DFT results

NbAu3 (P4/mmm) / r2SCAN / ΔHf -0.12 eV/atom
Mg2Co2Ga3 (C2/m) / SevenNet-l3i5 (machine-learned potential) / ΔHf -0.24 eV/atom
Rb2Au2ZrSe4 (C222) / r2SCAN+rVV10 / ΔHf -1.04 eV/atom
Ba2Cu3O5 (Immm) / r2SCAN / ΔHf -1.59 eV/atom
Sc2Zr3Rh2 (C2/m) / r2SCAN / ΔHf -0.52 eV/atom
Nb4Co3Ni3Al2 (Pm) / HSE06 / ΔHf -0.12 eV/atom
ordered MgHfTe2I0.5Br1.5 (P-3m1) / r2SCAN+rVV10 / ΔHf -1.27 eV/atom
Rh3PtAl4 (P4/mmm) / PBEsol / ΔHf -1.04 eV/atom